| crystal | space group | case | theory | remark | result |
|---|---|---|---|---|---|
| yttrium orthovanadate (100) with a gallium(010) overlayer | - | - | r2SCAN+rVV10 | this method failed a lab check: a work of adhesion's change between two substrates | work of separation (WoS) 0.600 J/m^2; work of adhesion (limited to the metal's work of cohesion) 0.601 J/m^2; contact angle (CA) 123 degrees |
| AuCs2 | No. 160 | - | r2SCAN+rVV10 | the magnetic order is undecided | maximum magnetic moment on an individual atom 0.03 μB; Js 0.03 T; magnitude of the spin polarization at the Fermi level 9 % |
| AuBiS2 | No. 166 | - | r2SCAN+rVV10 | - | mean atomic volume 28 Å3/atom |
| HfTa2Si6 | No. 21 | - | MS-B86bl | - | formation energy -0.5 eV atom⁻¹ |
| YTeBr | No. 129 | - | DFT (PBEsol) | - | minimum optical phonon frequency ω_min at the Γ point (imaginary modes negative) 74.39 1/cm |
| β-Ti3Au | Pm-3n | - | DFT (r2SCAN) | - | formation energy -0.4 eV atom⁻¹ |
| NbO2I | No. 62 | - | hybrid DFT (HSE06) | - | calculated band gap 1.7 eV |
| Ag2SrSe2 | No. 166 | - | r2SCAN shifted to the HSE06 gap | - | calculated absorption onset energy minus bandgap 0.03 eV; threshold energy for direct absorption of 10 per micrometer 2.78 eV; linear absorption coefficient (direct transitions, 589 nm) 7.8 per μm; ideal solar cell efficiency for a 0.5 μm thick absorber with direct absorption only 24.8 % |
| SnTa4C2As | No. 187 | - | hybrid DFT (HSE06) | - | mean atomic volume 15 Å3/atom |
| Al3Sm2O6N | No. 113 | - | DFT (r2SCAN) | - | formation energy -3.2 eV atom⁻¹ |
| SiGeN2O | No. 1 | -0.75% biaxial strain in the (001) plane | DFT (PBEsol) | - | mean atomic volume 12 Å3/atom |
| sodium bromide (100) [Fm-3m]/LaAsTe(100) [Pnma] interface, fit 2 | - | - | r2SCAN+rVV10 | - | work of interfacial separation 0.595 J/m^2; shortest interatomic distance across the interface 2.99 Å; interface dipole potential 1.27 eV |
| W2Zr2C3 | No. 166 | Fe dopant on a W site, 1 in 8 | PBEsol+DMFT | - | maximum long-time d-shell magnetic moment in the paramagnetic phase 1.144 μB; largest unscreened (instantaneous) d-shell local moment 2.071 μB |
| WAlInO6 | No. 163 | - | DFT (r2SCAN) | - | stiffness coefficient c11 361 GPa; stiffness coefficient c12 151 GPa; stiffness coefficient c13 117 GPa; stiffness coefficient c33 238 GPa; stiffness coefficient c44 78.1 GPa; stiffness coefficient c15 6.8 GPa |
| RhY5Se4 | No. 139 | - | DFT (r2SCAN) | - | spectral reflectance R(λ) at 450 nm 32 %; spectral reflectance R(λ) at 550 nm 20 %; spectral reflectance R(λ) at 633 nm 33 %; spectral reflectance R(λ) at 650 nm 35 % |
| CaSnP2O8 | No. 147 | - | DFT (r2SCAN) | - | distance to the convex hull 64 meV per atom; E_coh 5.39 eV atom⁻¹; density 3.96 g cm⁻³; formation energy E_f calculated with spin–orbit coupling (SOC) -2.487 eV atom⁻¹ |